formula  symmetry  case  method  O vacancy formation energy E$_{vac}$ at the surface [eV]
CaV3O8  P21/m  element: O  r2SCAN  2.93
CaAgMo$_2$O$_8$ (calcium silver molybdenum oxide)  C2  element: O  r²SCAN+U  -0.18